[HSE06] Ba2Sn in C2/m: density = 5.12 g/cm³, energy above competing phases = 46 meV/atom
[r2SCAN] Mo15Se19 in P63/m: formation energy = -0.58 eV per atom
[r2SCAN] Ti7Rh in Immm: density = 5.50 g/cm³
[PBEsol+DMFT at 600 K with U = 7.8 eV and a fixed double counting, paramagnetic] VNi in P4/mmm, u: 7.8, double counting: fixed, bands: pbesol, kelvin: 600: paramagnet's gap by DMFT = 0.0 eV, mass enhancement by DMFT = 1.49, electronic heat capacity coefficient γ by DMFT, per formula unit = 6.5 mJ/(mol K²), paramagnet's largest lasting local moment along one axis by DMFT = 0.32 μB, largest instantaneous local moment along one axis by DMFT = 1.97 μB
[PBE0] Co2Si in Pnma: spin moment of Co = 1.63 μB
[SCAN] NaAlSe2 in C2: hole mass (harmonic mean over directions) = 1.608 m_e
[r2SCAN] MgAu4Zn2Ga in R-3m: states at the Fermi level = 0.24 per eV per atom
[r2SCAN+rVV10] rhombohedral BaTiO3(11-20) on top of InGaAs2(100) [zincblende (110)]: work of separation = 1.08 J/m², shortest distance across = 1.97 Å, interface dipole = -2.18 eV
[r2SCAN] MgIr2O6 in P42/mnm: plasma frequency = 1.04 eV, rms Fermi velocity = 1.47 ×10⁵ m/s, resistivity times mean free path = 77.0 ×10⁻¹⁶ Ω m², lowest plasma frequency = 0.75 eV, highest plasma frequency = 1.16 eV, resistivity times mean free path along best axis = 69.8 ×10⁻¹⁶ Ω m²
[PET-OMat-S (machine-learned potential)] VRuSb in F-43m, on the lattice of VFeSb: bulk modulus = 274 GPa
[r2SCAN] MgPt2Au in I4/mmm: interband ε2 (0.5 eV) = 33, interband ε2 (0.75 eV) = 46, interband ε2 (1 eV) = 38, interband ε2 (1.25 eV) = 30, interband ε2 (1.5 eV) = 24, interband ε2 (2 eV) = 15
[r2SCAN] NbVPd14 in P4/mmm: quadrupole coupling size (V) = 2.01 MHz, highest NQR line (V) = 0.431 MHz